Simulation summary

Compound & Symmetry & Method & Remark & Total magnetization [μB per formula unit] \\
\hline
B20 MnSi & P213 & DFT-r2SCAN & - & 1.96 \\
BiB$_{2}$S$_{4}$ & P4/nnc & DFT-r2SCAN & - & 0.00 \\
BiAuK$_{2}$ & Cmcm & r2SCAN+rVV10 & - & 0.00 \\
HgCa$_{7}$Si$_{8}$Te$_{8}$O$_{48}$ & P312 & r2SCANh & - & 0.00 \\
Co$_{3}$Cu$_{5}$ & P$\bar{6}$m2 & DFT-r2SCAN & another spin order may be lower & 5.65 \\
SrNiMnGe2 & I-4m2 & GAM & - & 3.54 \\
NbFe6Ge4Si2 & P6/mmm & DFT (LDA) & - & 0.00 \\
Na2MnNiF6 & R-3 & PBE+U & another spin order may be lower & 3.0 \\
MnTaP & P4/nmm & DFT-PBEsol & another spin order may be lower & 1.52 \\
Ti$_{12}$Zn$_{5}$LiO$_{30}$ & Amm2 & DFT-r2SCAN & the magnetic order is undecided & 1.00 \\
Ag$_{2}$Gd & I4/mmm & RPBE & in its own antiferromagnetic order & 0.00 \\
high-temperature Ru$_{2}$Ge$_{3}$ & - & DFT-r2SCAN & - & 0.00 \\